{"compound": "Cu3MnS4", "space_group": "P-43m", "method": "r2SCAN", "magnitude of the Mn quadrupole coupling constant [MHz]": 0.761, "highest NQR transition frequency for Mn [MHz]": 0.228, "zz component of the S electric-field-gradient tensor in its principal axis system [×10²¹ V/m²]": 3.41, "EFG asymmetry (S)": 0.01, "magnitude of the S quadrupole coupling constant [MHz]": 5.73, "highest NQR transition frequency for S [MHz]": 2.86}
{"compound": "monoclinic CsTh2P3O12", "space_group": "C2/c, #15", "method": "r2SCAN", "calculated bandgap energy [eV]": 5.24}
{"compound": "cubic GdTe", "space_group": "Fm-3m, #225", "method": "r2SCAN+rVV10", "minimum gadolinium–tellurium bond distance d_min [angstrom]": 3.10}
{"compound": "cubic TiAl3N4", "space_group": "Pm-3m, #221", "method": "r2SCAN", "E_f [eV per atom]": -1.42}
{"compound": "trigonal Mo3TiN4", "space_group": "P-3m1, #164", "method": "r2SCAN", "atomic volume [Å^3/atom]": 9.9}
{"compound": "BaZn", "space_group": "Pm-3m", "method": "r2SCAN", "C11 [GPa]": 40.7, "C12 [GPa]": 14.1, "C44 [GPa]": 17.6}
{"compound": "triclinic Co2MnV3P6O24", "space_group": "P1, #1", "method": "r2SCAN+U", "conduction-band density-of-states effective mass [mₑ]": 8.5, "conduction-band effective DOS at 300 K [per cm³]": 6.3e+20, "CB1–CB2 separation within the CBM spin channel [eV]": 0.01, "ΔE from CBM to opposite-spin CBM [eV]": 0.95, "hole effective mass mp* [mₑ]": 17, "hole DOS mass mdh [mₑ]": 7.7}
{"compound": "Mn2ZrSnO6", "space_group": "R3", "system": "at 600 K", "method": "r2SCAN+U", "median mean free path (MFP) of heat-conducting phonons [nm]": 24, "median phonon group velocity (heat-carrying modes) [km s⁻¹]": 3.4, "τ_median of heat-conducting phonons [ps]": 5.2}
{"compound": "rhombohedral ordered BaS0.5Te0.5", "space_group": "R3m, #160", "method": "PET-OMat-S (machine-learned potential)", "directionally averaged lattice thermal conductivity κL at 300 K [W/m·K]": 1.837, "κ_lat ⊥ c at 300 K [W/m·K]": 1.761, "lattice thermal conductivity κL along c at 300 K [W/m·K]": 1.990, "average lattice thermal conductivity of the isotopically pure crystal at 300 K [W/m·K]": 1.849}
{"compound": "monoclinic CuF2", "space_group": "C2/m, #12", "method": "r2SCAN+U", "average volume of copper atoms by Bader partitioning [Å^3]": 9.1, "average volume of fluorine atoms by Bader partitioning [Å^3]": 12.6}
{"compound": "NaAuF4", "space_group": "I4/mcm", "method": "r2SCAN", "average volume of sodium atoms by Bader partitioning [Å^3]": 8.3, "average volume of gold atoms by Bader partitioning [Å^3]": 16.8, "average volume of fluorine atoms by Bader partitioning [Å^3]": 14.1}
{"compound": "orthorhombic Al2Zn4Ba2SiGe", "space_group": "Amm2, #38", "system": "under uniaxial strain of -2.25% in the [001] direction", "method": "r2SCAN", "remark": "without LO-TO splitting", "top zone-centre optical mode [cm⁻¹]": 342}
{"compound": "CuCd2GaSe4", "space_group": "I-42m", "method": "r2SCAN", "Frohlich mass (hole) [mₑ]": 1.1, "electron Fröhlich mass [mₑ]": 0.080}
{"compound": "half-Heusler SnRhNb", "system": "electrons", "method": "r2SCAN with spin–orbit coupling", "remark": "The undoped crystal's own electrons and holes change the coefficient by 10 μV/K or more up to 10¹⁸ per cm³ at 900 K, and the second set's often at heavier doping and lower temperature too. Those values hang on the gap, and on giving electrons and holes the same relaxation time. HSE06 gives these bands a gap of 1.28 eV", "absolute Seebeck coefficient S(T = 600 K) at doping level N = 1e+18 cm⁻³ [μV/K]": -532, "absolute Seebeck coefficient S(T = 600 K) at doping level N = 1e+19 cm⁻³ [μV/K]": -336, "absolute Seebeck coefficient S(T = 600 K) at doping level N = 1e+20 cm⁻³ [μV/K]": -159, "absolute Seebeck coefficient S(T = 600 K) at doping level N = 1e+21 cm⁻³ [μV/K]": -56}
{"compound": "junction between β-AlGaO3 and β-Al1.5In0.25Ga0.25O3, coherently strained to (001)-oriented β-AlGaO3", "method": "a dielectric-dependent hybrid with spin–orbit coupling", "conduction band offset of β-Al1.5In0.25Ga0.25O3 with respect to β-AlGaO3 [eV]": -0.070, "calculated energy gap of β-AlGaO3 [eV]": 6.349, "calculated energy gap of β-Al1.5In0.25Ga0.25O3 [eV]": 6.374}
{"compound": "cubic Zn6Hf6O", "space_group": "Fd-3m, #227", "system": "Hf 4f core level, reference: hafnium, in space group 194", "method": "r2SCAN", "binding energy below the Fermi energy [eV]": 14.03, "core-level ΔEb [eV]": -0.17, "core-level shift excluding final-state screening [eV]": -0.11, "screening contribution to ΔEB [eV]": -0.06}
{"compound": "orthorhombic Al3Ir2NiZrSc2", "space_group": "Amm2, #38", "method": "r2SCAN", "iridium 5d occupation number per atom": 8.1, "normalized first moment of the occupied Ir 5d projected density of states about EF [eV]": -3.03, "aluminum 3p occupation number per atom": 2.3, "normalized first moment of the occupied Al 3p projected density of states about EF [eV]": -3.21}
{"compound": "Sc2VMoO6", "space_group": "R3", "method": "r2SCAN+U", "rms thermal displacement of Sc atoms parallel to c at 298 K [angstrom]": 0.067, "rms displacement of Sc perpendicular to c at 298 K [angstrom]": 0.064, "rms thermal displacement of V atoms parallel to c at 298 K [angstrom]": 0.062, "rms displacement of V perpendicular to c at 298 K [angstrom]": 0.058, "rms thermal displacement of Mo atoms parallel to c at 298 K [angstrom]": 0.058, "rms displacement of Mo perpendicular to c at 298 K [angstrom]": 0.055}
{"compound": "ZrSi2-type LuGe2", "method": "PBEsol", "bulk modulus K [GPa]": 84}
{"compound": "monoclinic Al22Mg7O40", "space_group": "Cm, #8", "system": "V_{Mg} (q = 0) defect, lattice site 2a (0.41 0 0.21), μ_Mg at the Mg-rich limit", "method": "r2SCAN", "defect formation energy without geometry optimisation [eV]": 9.77, "change in total magnetization [μ_B]": 0.0}
{"compound": "monoclinic AlAuLa4", "space_group": "P2_1/m, #11", "method": "r2SCAN", "Re εr at 633 nm wavelength": -9.8, "imaginary dielectric function ε2(633 nm)": 23}
{"compound": "triclinic Ag3TeS", "space_group": "P-1, #2", "method": "r2SCAN", "sulfur 3p occupation number per atom": 4.9, "normalized first moment of the occupied S 3p projected density of states about EF [eV]": -2.76}
{"compound": "LuV0.5Mn0.5O3", "space_group": "Pnma, #62", "system": "random alloy", "method": "r2SCAN+U", "mixing energy [meV per atom]": 4.7, "alloy interaction parameter [eV per shared site]": 0.093, "net spin magnetization [μ_B/atom]": 0.60, "density ρ [g/cm3]": 8.33, "volume expansion relative to Vegard's rule [%]": 0.1}
{"compound": "monoclinic ZnBi4O9", "space_group": "P2/c, #13", "method": "r2SCAN shifted to the HSE06 gap", "real part of the refractive index at 589 nm with the electric field 8° off the a axis": 2.54, "refractive index nb at 589 nm": 2.65, "refractive index at 589 nm for light polarized nearly perpendicular to the ab plane": 2.71}